Simulation summary

HSE06 hybrid DFT predicts that the complex formed by a N dopant on an O site and a Mg dopant on a Ti site (N_O–Mg_Ti) in anatase TiO2 (I4_1/amd) has a binding energy (Mg_Ti[2-] + N_O[4+] ⇌ (Mg_Ti-N_O)[2+], energy cost of separating the pair) of 1.04 eV, a binding energy (Mg_Ti[2-] + N_O[2+] ⇌ (Mg_Ti-N_O)[0], energy cost of separating the pair) of 0.60 eV and a binding energy (Mg_Ti[2-] + N_O[-] ⇌ (Mg_Ti-N_O)[3-], energy cost of separating the pair) of -0.53 eV. r2SCAN + spin-orbit coupling predicts that Sr3Rh2O9 (R-3c) has a magnetocrystalline anisotropy coefficient of 1.58 MJ/m³ and a MCA energy of 0.88 meV per magnetic atom.